compound	symmetry	method	result
Cu2InGaTe4	I-4	r2SCAN meta-GGA	cell volume V 461.0 Å³; number of formula units Z 2
AgSbSe	P-3m1	r2SCAN+rVV10	cell volume V (Z = 6) 451.1 Å³
InAlSi	F-43m	PBEsol+D3(BJ)	cell volume V (Z = 4) 248.6 Å³; volume per atom 20.72 Å³
RuNiGaAl	Pmmm	BEEF-vdW	cell volume V (Z = 1) 52.31 Å³
VCo3Ga2	P4/mmm	r2SCAN meta-GGA	cell volume V (Z = 1) 68.95 Å³
SrLaAg2Ga2	P-3m1	HISS+SOC	cell volume V 152.8 Å³; number of atoms in the cell 6
BaPdSn	P6_3/mmc	HSEsol+SOC	cell volume V 177.4 Å³; number of formula units Z 2
Ni2AuSn2	P3m1	BLYP	cell volume V 95.32 Å³; number of formula units Z 1